compound	space group	case	method	remark	result
YZrBi	P4/nmm, no. 129	-	r²SCAN+rVV10	-	per-atom electron population of the occupied Bi(6p) states 3.7; DOS-weighted average of E − EF over occupied Bi 6p states -3.35 eV
Li2ZnSiO4	P21/c	(10-2) surface, ending in Li over O, from the bulk band edges	HSE06	-	surface electron affinity (EA) 1.17 eV
Ge₂ON₂	Cmc2₁, orthorhombic	Er incorporated on the Ge sublattice	r²SCAN with HSE06 band edges	further charges may be stable	emission FWHM at 300 K for electron capture in charge state 0 0.58 eV
stannite Cu2HgGeTe4	I-42m	-	PBEsol	-	VRH shear modulus G 21.09 GPa; VRH-averaged elastic modulus E 55.99 GPa; elastic stiffness coefficient c11 72.51 GPa; elastic stiffness coefficient c12 45.47 GPa; elastic stiffness coefficient c13 45.36 GPa; elastic stiffness coefficient c33 68.97 GPa
β2-Na2ThF6(10-11)	-	top layer half a plane of F, then F and NaF, from the bulk band edges	r2SCAN	-	surface ionization energy 9.82 eV
MoPt3	I4/mmm	-	PBEsol	-	ΔHf -0.29 eV/atom
Rb2TeSe4	C2/m, no. 12	holes	r²SCAN + spin-orbit coupling	The undoped crystal's own electrons and holes change the coefficient by 10 μV/K or more up to 10¹⁸ per cm³ at 900 K, and the second set's often at heavier doping and lower temperature too. Those values hang on the gap, and on giving electrons and holes the same relaxation time. r2SCAN usually makes a gap too narrow. HSE06 gives these bands a gap of 1.62 eV	largest ratio of power factor to scattering time at 300 K 20 ×10¹⁰ W/(m K² s); largest ratio of power factor to scattering time at 600 K 37 ×10¹⁰ W/(m K² s); largest ratio of power factor to scattering time at 900 K 43 ×10¹⁰ W/(m K² s)
Ba2AgTe4	P-4m2	-	r²SCAN+rVV10	-	per-atom electron population of the occupied Ag(4d) states 9.9; DOS-weighted average of E − EF over occupied Ag 4d states -3.98 eV; per-atom electron population of the occupied Ba(5p) states 6.0; DOS-weighted average of E − EF over occupied Ba 5p states -12.99 eV; per-atom electron population of the occupied Te(5s) states 1.9; DOS-weighted average of E − EF over occupied Te 5s states -10.50 eV
Cd2Zn2TeSe3	C2, no. 5	Cu_Zn	the study of a defect (r²SCAN+rVV10, against HSE06's band edges, with one trapped carrier's self-interaction removed)	-	ΔHf of the defect at EF = E_VBM + Eg/2 in its most favorable growth limit 0.40 eV; defect formation energy at mid-gap on the lowest-energy site under the most favorable growth conditions 0.40 eV
AcSc(PO4)2	P-3m1	-	r2SCAN	-	per-atom electron population of the occupied Sc(3d) states 1.1; band center ε_3d − E_VBM of occupied Sc states -3.80 eV; per-atom electron population of the occupied Ac(6d) states 1.0; band center ε_6d − E_VBM of occupied Ac states -2.96 eV; per-atom electron population of the occupied Ac(5f) states 0.4; band center ε_5f − E_VBM of occupied Ac states -2.49 eV
Ba2Mg4Ge3Si	P-4m2, no. 115	-	r2SCAN	-	density of states at the Fermi energy 0.24 per eV per atom
Pr2Ti2O5S2	I4/mmm	(107) surface, ending in S over PrO, Ti, S, O, O, O, PrO and Ti	r2SCAN	-	surface energy per unit area 0.88 J m-2